Compound, Symmetry, Theory, Volume [Å³ per atom]
ordered Rb0.8Na0.2H, "R-3m, no. 166", r²SCAN-L, 23.4
NiMn2TiO6, "R-3, no. 148", r²SCAN+U, 10.2